With r2SCAN+rVV10 with HSE06 band edges, we obtain for a bismuth monovacancy in Bi3InSe8Sn2 [C2/m] (2a (0, 0, 0), allowed μi giving the lowest defect ΔHf) (remark: further charges may be stable) a formation energy with Fermi level at valence band top (charge 0) of 2.01 eV, a formation energy with Fermi level at valence band top (charge -1) of 2.01 eV, a formation energy with Fermi level at valence band top (charge -2) of 2.02 eV and a formation energy with Fermi level at valence band top (charge -3) of 2.05 eV.

Calculations on hydrogen at an interstitial site in Ca2V2O7 (calcium pyrovanadate) [C2/m] (defect formation energy minimized over growth conditions) with r2SCAN with HSE06 band edges yield a formation energy with Fermi level at valence band top (charge +1) of -2.28 eV, a formation energy with Fermi level at valence band top (charge 0) of 1.06 eV and a formation energy with Fermi level at valence band top (charge -1) of 5.92 eV.

With r2SCAN with HSE06 band edges, we obtain for a titanium monovacancy in CaHfO7Ti2 [P-1] (most favourable growth environment for this defect, position 2i, (x, y, z) = (0.08, 0.48, 0.25)) a formation energy with Fermi level at valence band top (charge -3) of 10.56 eV and a formation energy with Fermi level at valence band top (charge -4) of 12.34 eV.

Calculations on Tb on Ba's site in Ba2TiSi2O8 [P4bm] (in the growth that favours it most) with r2SCAN with HSE06 band edges (remark: further charges may be stable) yield a formation energy with Fermi level at valence band top (charge +1) of -3.26 eV.

With r2SCAN+rVV10 with HSE06 band edges, we obtain for hydrogen at an interstitial site in As2S2Se [P21/c] (defect formation energy minimized over growth conditions) a formation energy with Fermi level at valence band top (charge +1) of 0.08 eV and a formation energy with Fermi level at valence band top (charge -1) of 2.77 eV.

Calculations on magnesium on the arsenic site in monoclinic diarsenic triselenide (at (0.37, 0.2, 0.76), Wyckoff 4e, for the growth condition that minimizes the defect's E_f) with r2SCAN+rVV10 with HSE06 band edges (remark: further charges may be stable) yield a formation energy with Fermi level at valence band top (charge +1) of 1.03 eV and a formation energy with Fermi level at valence band top (charge -1) of 2.08 eV.

With r2SCAN with HSE06 band edges, we obtain for carbon on the nitrogen site in Hf3N2O3 [Cm] (2a (0.62, 0, 0.69), allowed μi giving the lowest defect ΔHf) (remark: further charges may be stable) a formation energy with Fermi level at valence band top (charge +1) of 2.21 eV, a formation energy with Fermi level at valence band top (charge 0) of 3.12 eV and a formation energy with Fermi level at valence band top (charge -1) of 4.45 eV.

Calculations on carbon on the oxygen site in F2O3Te2 [P-1] (most favourable growth environment for this defect, position 2i, (x, y, z) = (0.01, 0.87, 0.7)) with r2SCAN+rVV10 with HSE06 band edges (remark: further charges may be stable) yield a formation energy with Fermi level at valence band top (charge -2) of 10.07 eV.

Calculations on La on Pb's site in cerussite (PbCO3) [Pnma] (in the growth that favours it most) with r2SCAN with HSE06 band edges yield a formation energy with Fermi level at valence band top (charge +1) of -2.89 eV and a formation energy with Fermi level at valence band top (charge -1) of 4.72 eV.

Calculations on a native aluminum interstitial in Al2Mg2Se5 [P-3m1] (defect formation energy minimized over growth conditions) with r2SCAN+rVV10 with HSE06 band edges (remark: further charges may be stable) yield a formation energy with Fermi level at valence band top (charge +3) of -2.04 eV, a formation energy with Fermi level at valence band top (charge +2) of -0.78 eV and a formation energy with Fermi level at valence band top (charge +1) of 0.02 eV.

With r2SCAN with HSE06 band edges, we obtain for a gallium monovacancy in As2Ga2Sr [P2/m] (Wyckoff position 2m at (0.11, 0, 0.56), chemical-potential limit giving the lowest defect formation energy) a formation energy with Fermi level at valence band top (charge -3) of 3.31 eV.

With r2SCAN+rVV10 with HSE06 band edges, we obtain for Mg vacancy in MgHg3Te4 [P-43m] (in the growth that favours it most) (remark: further charges may be stable) a formation energy with Fermi level at valence band top (charge +4) of 1.48 eV, a formation energy with Fermi level at valence band top (charge +3) of 1.30 eV, a formation energy with Fermi level at valence band top (charge +2) of 1.10 eV, a formation energy with Fermi level at valence band top (charge 0) of 1.31 eV and a formation energy with Fermi level at valence band top (charge -2) of 1.86 eV.

Calculations on interstitial Sr in rock-salt SrS [Fm-3m] (in the growth that favours it most) with r2SCAN+rVV10 with HSE06 band edges (remark: further charges may be stable) yield a formation energy with Fermi level at valence band top (charge +2) of -1.36 eV and a formation energy with Fermi level at valence band top (charge +1) of 1.82 eV.

With r2SCAN with HSE06 band edges, we obtain for a mercury monovacancy in BCuHg2S4 [I-4] (Wyckoff position 2c at (0, 0.5, 0.25), growth conditions giving the defect its lowest formation energy) a formation energy with Fermi level at valence band top (charge +2) of 1.02 eV, a formation energy with Fermi level at valence band top (charge +1) of 1.93 eV, a formation energy with Fermi level at valence band top (charge 0) of 1.76 eV, a formation energy with Fermi level at valence band top (charge -1) of 1.83 eV and a formation energy with Fermi level at valence band top (charge -2) of 1.96 eV.

With r2SCAN+rVV10 with HSE06 band edges, we obtain for an indium monovacancy in Ag2In2STe3 [C2] (defect formation energy minimized over growth conditions) (remark: further charges may be stable) a formation energy with Fermi level at valence band top (charge +1) of 1.82 eV, a formation energy with Fermi level at valence band top (charge 0) of 2.00 eV, a formation energy with Fermi level at valence band top (charge -1) of 2.16 eV, a formation energy with Fermi level at valence band top (charge -2) of 3.15 eV and a formation energy with Fermi level at valence band top (charge -3) of 3.96 eV.

With r2SCAN with HSE06 band edges, we obtain for neodymium on the bismuth site in γ-BIBO (defect formation energy minimized over growth conditions) a formation energy with Fermi level at valence band top (charge 0) of 0.15 eV.